First-principles data

PdNa5Sb2 [R-3m] was studied in r2SCAN, where its conventional cell volume (hexagonal axes) equals 635.3 Å³, its number of atoms in the cell equals 24 and its volume per atom equals 26.47 Å³.
Nb2TiSb [Ama2] was studied in r2SCAN, where its conventional cell volume (16 atoms) equals 290.2 Å³.
LiF [Fm-3m] was studied in PBE, where its conventional cell volume equals 68.60 Å³ and its number of formula units Z equals 4.
zinc-blende ZnS [F-43m] was studied in r2SCAN, where its conventional cell volume equals 156.3 Å³, its number of atoms in the cell equals 8 and its volume per atom equals 19.54 Å³.
GaFe4Sb [P-62m] was studied in PBEsol, where its conventional cell volume equals 267.7 Å³ and its number of formula units Z equals 3.
Within r2SCAN+rVV10, Ag2CdTiS4 [I-4] is found to have a conventional cell volume of 367.5 Å³ and a number of atoms in the cell of 16.
Pb2BaIF5 [P4/nmm] was studied in r2SCAN+rVV10, where its conventional cell volume equals 356.2 Å³ and its number of formula units Z equals 2.
Nb8Mn5Fe3 [Pm-3m] was studied in SevenNet-l3i5 (machine-learned potential), where its conventional cell volume equals 230.2 Å³, its number of formula units Z equals 1 and its volume per atom equals 14.39 Å³.
Within PBEsol, Mo3RuSi8 [Cmmm] is found to have a conventional cell volume (24 atoms) of 358.2 Å³ and a volume per atom of 14.92 Å³.
Within PBEsol, Cu2Ga2Se3Te [C2] is found to have a conventional cell volume of 363.6 Å³ and a number of formula units Z of 2.
Within r2SCAN+D4, β-platinum(II) iodide is found to have a conventional cell volume of 398.6 Å³ and a number of atoms in the cell of 12.
Within r2SCAN, In3Sr4 [R-3] is found to have a conventional cell volume (hexagonal axes, 42 atoms) of 1479 Å³.
AcLaBa2O4I2 [Amm2] was studied in r2SCAN+rVV10, where its conventional cell volume (Z = 2) equals 521.6 Å³.
Within r2SCAN+rVV10, Ga2Cu2Te3S [Fmm2] is found to have a conventional cell volume of 785.0 Å³ and a number of atoms in the cell of 32.
Sc2AlInN4 [Pmm2] was studied in SevenNet-l3i5 (machine-learned potential), where its conventional cell volume equals 90.23 Å³ and its number of formula units Z equals 1.
Within r2SCAN+SOC, LiPtTi4 [P4/mmm] is found to have a conventional cell volume of 100.5 Å³, a number of formula units Z of 1 and a volume per atom of 16.74 Å³.